First-principles data

Crystal	Space group	Case	Theory	Remark	Result
InRhSbO₆	P3̄1c	-	r2SCAN meta-GGA	-	calculated energy gap E_g in the insulating spin channel 2.21 eV
Sr₂NiCu	P6₃/mmc	-	r²SCAN+rVV10	metallic, and in good metals electrons carry most of the heat	Pugh's ratio B/G 2.39; longitudinal speed of sound 3.20 km s⁻¹; v_t 1.66 km s⁻¹; average elastic wave velocity v_m 1.86 km s⁻¹; Θ_D 179 K; κ_L,min 0.38 W/m-K
La2Ni4Ge3P	P4mm	-	r2SCAN meta-GGA	-	modulus of rigidity (G) 55.5 GPa; tensile modulus 143 GPa; Poisson's ratio σ 0.29; theoretical density 7.51 g cm⁻³; bulk modulus under hydrostatic loading 113 GPa; universal anisotropy index (5G_V/G_R + K_V/K_R − 6) 0.26
Mg₄BeSe₂Te₃	Imm2	-	TASK	-	m_e* 0.43 m_e
FeSbF₄	C2/m	-	r²SCAN+U	-	calculated direct gap E_g^dir 0.18 eV; bandgap calculated with spin–orbit coupling (SOC) 0.18 eV
MgPb₂SnS₄	P2/m	-	DFT (PBEsol)	-	lowest optical phonon frequency at Γ (imaginary shown as negative) 43.35 1/cm
YMgScSe₄	Imma	-	r²SCAN+rVV10 shifted to the HSE06 gap	-	static refractive index n(0) 2.47; electronic dielectric constant 6.11; refractive index n (λ = 589 nm) 2.69; long-wavelength refractive-index anisotropy 0.024; optical birefringence at 589 nm 0.049; direct absorption edge (α = 1 μm⁻¹) 2.62 eV
Zr3Al4C6	R-3m	holes	HSE06 with spin–orbit coupling	-	Seebeck coefficient (1e+18 cm⁻³ doping, 900 K) -1 μV K⁻¹; Seebeck coefficient (1e+19 cm⁻³ doping, 900 K) -1 μV K⁻¹; Seebeck coefficient (1e+20 cm⁻³ doping, 900 K) -1 μV K⁻¹; Seebeck coefficient (1e+21 cm⁻³ doping, 900 K) 2 μV K⁻¹
Ba₂SrWO₆	C2/m	-	r2SCAN meta-GGA	-	formation energy from the elements -3.00 eV atom⁻¹
Y₈InSn₅	I4̄	-	r2SCAN meta-GGA	-	Y 4d contribution to N(E_F) in states per eV per Y atom 0.54; In 5s contribution to N(E_F) in states per eV per In atom 0.014; In 5p contribution to N(E_F) in states per eV per In atom 1.39; Sn 5s contribution to N(E_F) in states per eV per Sn atom 0.012; Sn 5p contribution to N(E_F) in states per eV per Sn atom 0.28
YCuW₂O₈	P1̄	Mg incorporated on the Cu sublattice	HSE06 hybrid DFT	further charges may be stable	E(0/+) - E_VBM 1.90 eV; E_CBM - E(0/+) 0.47 eV
Y₂Pt₉Ge	P4/mmm	-	r2SCAN meta-GGA	-	Y 4d contribution to N(E_F) in states per eV per Y atom 0.12; Pt 5d contribution to N(E_F) in states per eV per Pt atom 0.60; Ge 4s contribution to N(E_F) in states per eV per Ge atom 0.005; Ge 4p contribution to N(E_F) in states per eV per Ge atom 0.072
BaLaScZrO6	Pc	-	r2SCAN meta-GGA	-	static relative permittivity 31.8
BaTiF6	R-3m	O on F's site	r²SCAN with HSE06 band edges	-	number of unpaired spins in charge state +3 0.00; number of unpaired spins in charge state +2 1; number of unpaired spins in charge state +1 0.00; number of unpaired spins in charge state 0 1; number of unpaired spins in charge state -1 0.00
KCeMgBr6	P-31c	-	r²SCAN+U	-	average atomic basin volume of potassium from Bader analysis 23.2 Å³; average atomic basin volume of cerium from Bader analysis 21.2 Å³; average atomic basin volume of magnesium from Bader analysis 6.1 Å³; average atomic basin volume of bromine from Bader analysis 43.7 Å³
Si-Al-O glass (cation ratio Si:Al = 53:47)	-	-	r²SCAN+rVV10	a learned potential made the glass; this method failed its lab check; its conductivities tend to be low	k_AF (T = 300 K) 0.967 W/m-K; heat diffusivity at 300 K 0.501 mm²/s
GdPdBi	-	(110) film, thickness ≈ 12 Å, La substituted for the outermost Gd	DFT (PBEsol)	-	WF 3.29 eV
melt-quenched amorphous Te-Sb-Ge-Si (28 at.% Sb, 21 at.% Ge and 6 at.% Si, balance Te)	-	-	r²SCAN+rVV10	a learned potential made the glass; its conductivities tend to be high	Cahill-Pohl lower limit to the thermal conductivity at 300 K 0.28 W/m-K; Cahill–Pohl κ_min in the high-temperature limit 0.28 W/m-K; longitudinal elastic wave speed 2.46 km s⁻¹; transverse sound velocity 1.33 km s⁻¹
VCrO₂	R3̄m	uud state	WC	-	calculated bandgap 0.00 eV
TiAlRu₂	C2/m	-	HISS	-	density of states within about 0.4 eV of the Fermi energy 0.406 states/eV per atom
Zn4TaPN6	Cm	-	r2SCAN meta-GGA	-	direction-averaged hole mass m_h (harmonic mean) 1.103 m_e
MgPt₅Zn₂	I4/mmm	-	r2SCAN meta-GGA	-	volume 14.7 Å³ per atom
Pd₅AlSe	P4/mmm	-	r2SCAN meta-GGA	-	ratio of absorption cross-section to particle volume for a small sphere suspended in water at wavelengths of 400 to 700 nm 17 μm²/μm³; ratio of absorption cross-section to particle volume for a small sphere suspended in water at wavelengths of 700 to 1350 nm 3.2 μm²/μm³
LiUVO₆	P2₁/c	-	r2SCAN meta-GGA	-	theoretical density 5.21 g cm⁻³; signed distance to the hull of all other phases (positive above) 36 meV per atom; cohesion energy 6.03 eV atom⁻¹